Calculations on Na2PbNiO4 in P2/c (temperature: 300) with Boltzmann equation in r2SCAN+U yield a mean fractional phonon linewidth ⟨Γ/ω⟩ at T = 300 K from r²SCAN+U of 2.3 %.